Simulation summary

When NiPtP4 in P21/c (element: Pt) is calculated with HSE06, harmonic, at constant volume, the lattice heat capacity at 298 K from HSE06 harmonic phonons is 121.8 J/(mol K). We ran HSE06, harmonic, at constant volume on BiMg2O4 in C2/m and found that its lattice heat capacity at 298 K from HSE06 harmonic phonons is 138.6 J/(mol K).